{"compound": "La-Ir-Cu compound La2IrCu3", "space_group": "R-3m", "method": "DFT (r2SCAN)", "cell volume V (hexagonal axes, 18 atoms) [Å³]": 327.8}
{"compound": "Nb4S5Se3", "space_group": "P3m1", "method": "GFN1-xTB (tight binding)", "unit cell volume [Å³]": 197.9, "number of formula units Z": 1}
{"compound": "nickel manganese iron oxide NiMn3Fe4O12", "space_group": "R32", "method": "r2SCAN+U", "conventional cell volume (hexagonal axes, Z = 6) [Å³]": 1202}
{"compound": "C11H11CaNO7", "space_group": "P-1", "method": "r2SCAN+rVV10", "unit cell volume [Å³]": 600.2, "number of atoms in the cell": 62, "volume per atom [Å³]": 9.680}
{"compound": "Ba-Sr-Ir-Ga compound BaSrIrGa", "space_group": "Cm", "method": "SG4", "unit cell volume [Å³]": 269.9, "number of atoms in the cell": 8}
{"compound": "ordered ZrGe0.5Si0.5O4", "space_group": "P3", "method": "CHGNet 0.3.0+D3(BJ) (machine-learned potential)", "cell volume [Å³]": 289.3, "number of atoms in the cell": 12, "volume per atom [Å³]": 24.11}
{"compound": "SmPtGeBr7", "space_group": "C2/m", "method": "r2SCAN+rVV10", "unit cell volume (160 atoms) [Å³]": 4814, "volume per atom [Å³]": 30.09}
{"compound": "Cs2TeBrF6", "space_group": "Fm-3m", "method": "DFT (PBEsol)", "unit cell volume (40 atoms) [Å³]": 985.6}
{"compound": "strontium gold antimonide SrAuSb", "space_group": "I41md", "method": "r2SCAN+rVV10", "conventional cell volume [Å³]": 340.0, "number of formula units Z": 4}
{"compound": "tin tungsten oxide Sn3WO6", "space_group": "R-3m", "method": "DFT (r2SCAN)", "unit cell volume (hexagonal axes, 60 atoms) [Å³]": 1289}
{"compound": "cesium sodium cadmium oxide CsNaCdO2", "space_group": "C2/m", "method": "DFT-LDA", "conventional cell volume [Å³]": 370.8, "number of formula units Z": 4}
{"compound": "palladium silver indium silicide Pd4AgInSi", "space_group": "P4/mmm", "method": "DFT (r2SCAN)", "unit cell volume [Å³]": 111.9, "number of atoms in the cell": 7, "volume per atom [Å³]": 15.98}
{"compound": "Hf-Cu-In compound Hf2Cu2In", "space_group": "P4/mbm", "method": "DFT (r2SCAN)", "unit cell volume (10 atoms) [Å³]": 174.6}
{"compound": "strontium aluminum hafnium oxide SrAl2HfO6", "space_group": "R32", "method": "DFT-LDA", "conventional cell volume (hexagonal axes) [Å³]": 296.0, "number of formula units Z": 3, "volume per atom [Å³]": 9.866}
{"compound": "RuPtCu2Al2", "space_group": "Fmm2", "method": "DFT (r2SCAN)", "unit cell volume [Å³]": 334.5, "number of formula units Z": 4, "volume per atom [Å³]": 13.94}
{"compound": "Zr-Pd-Cu compound ZrPdCu4", "space_group": "F-43m", "method": "DFT (r2SCAN)", "volume of the unit cell (24 atoms) [Å³]": 323.2, "volume per atom [Å³]": 13.47}